r²SCAN predicts that Au$_2$Ag$_2$Ca$_5$ (space group Cmce, orthorhombic) has an energy above the convex hull of 42 meV/atom, an energy of cohesion of 3.06 eV atom⁻¹, a DOS at E$_F$ of 0.52 per eV per atom, a γ$_{bare}$ of 11.07 mJ/(mol K²), a ρ$_{calc}$ of 5.48 g/cm³ and a formation energy with SOC of -0.516 eV atom⁻¹.
r2SCAN+rVV10 gives SbAsP$_2$ (space group R3m, rhombohedral) an energy above the convex hull of 117 meV/atom, an energy of cohesion of 3.13 eV atom⁻¹, a DOS at E$_F$ of 0.14 per eV per atom, a γ$_{bare}$ of 1.32 mJ/(mol K²), a ρ$_{calc}$ of 4.78 g/cm³ and a formation energy with SOC of 0.114 eV atom⁻¹.
r²SCAN gives NbTa$_2$TiB$_4$ (space group Pmm2, orthorhombic) an energy above the convex hull of 0.0 meV/atom, an energy of cohesion of 7.37 eV atom⁻¹, a DOS at E$_F$ of 0.23 per eV per atom, a γ$_{bare}$ of 4.40 mJ/(mol K²), a ρ$_{calc}$ of 10.22 g/cm³ and a formation energy with SOC of -0.897 eV atom⁻¹.
Experimentally, Sn2Ag2Ba (ThCr2Si2 type, I4/mmm) has a density of 7.47 g/cm³ (X-ray density, X-ray diffraction). r²SCAN gives Sn$_2$Ag$_2$Ba (space group C2/m, monoclinic) an energy above the convex hull of 0.0 meV/atom, an energy of cohesion of 3.29 eV atom⁻¹, a DOS at E$_F$ of 0.35 per eV per atom, a γ$_{bare}$ of 4.15 mJ/(mol K²), a ρ$_{calc}$ of 7.25 g/cm³ and a formation energy with SOC of -0.433 eV atom⁻¹.
r²SCAN gives AgCu$_3$ (space group Cmmm, orthorhombic) an energy above the convex hull of 95 meV/atom, an energy of cohesion of 3.54 eV atom⁻¹, a DOS at E$_F$ of 0.28 per eV per atom, a γ$_{bare}$ of 2.60 mJ/(mol K²) and a ρ$_{calc}$ of 9.57 g/cm³.
r²SCAN predicts that Cu$_2$GeSeS$_2$ (space group Imm2, orthorhombic) has an energy above the convex hull of 2 meV/atom, an energy of cohesion of 3.73 eV atom⁻¹, a DOS at E$_F$ of 0.015 per eV per atom, a γ$_{bare}$ of 0.18 mJ/(mol K²) and a ρ$_{calc}$ of 4.91 g/cm³.
r2SCAN+rVV10 gives TlCeH2Br8 (space group P-1) an energy above the convex hull of 74 meV/atom, an energy of cohesion of 2.87 eV atom⁻¹, a DOS at E$_F$ of 0.38 per eV per atom, a γ$_{bare}$ of 10.8 mJ/(mol K²), a ρ$_{calc}$ of 4.44 g/cm³ and a formation energy with SOC of -0.926 eV atom⁻¹.
r²SCAN predicts that AlGa$_2$Ca$_2$ (space group C2/m, monoclinic) has an energy above the convex hull of 4 meV/atom, an energy of cohesion of 3.20 eV atom⁻¹, a DOS at E$_F$ of 0.40 per eV per atom, a γ$_{bare}$ of 4.75 mJ/(mol K²) and a ρ$_{calc}$ of 3.51 g/cm³.
r²SCAN gives Ni$_2$EuGeSi (space group I4mm, tetragonal) an energy above the convex hull of 22 meV/atom, an energy of cohesion of 4.65 eV atom⁻¹, a DOS at E$_F$ of 0.89 per eV per atom, a γ$_{bare}$ of 10.50 mJ/(mol K²) and a ρ$_{calc}$ of 7.59 g/cm³.
r²SCAN predicts that Sc2MgAg3 (space group P4/mmm) has an energy above the convex hull of 16 meV/atom, an energy of cohesion of 3.31 eV atom⁻¹, a DOS at E$_F$ of 0.69 per eV per atom, a γ$_{bare}$ of 9.72 mJ/(mol K²) and a ρ$_{calc}$ of 6.26 g/cm³.
r²SCAN predicts that CrNi2Pt3 (space group Cmmm) has an energy above the convex hull of 24 meV/atom, an energy of cohesion of 5.21 eV atom⁻¹, a DOS at E$_F$ of 0.96 per eV per atom, a γ$_{bare}$ of 13.62 mJ/(mol K²), a ρ$_{calc}$ of 15.49 g/cm³ and a formation energy with SOC of -0.225 eV atom⁻¹.
r²SCAN predicts that Pd$_8$GeBi$_2$ (space group C2/m, monoclinic) has an energy above the convex hull of 40 meV/atom, an energy of cohesion of 4.03 eV atom⁻¹, a DOS at E$_F$ of 0.35 per eV per atom, a γ$_{bare}$ of 9.1 mJ/(mol K²), a ρ$_{calc}$ of 11.9 g/cm³ and a formation energy with SOC of -0.245 eV atom⁻¹.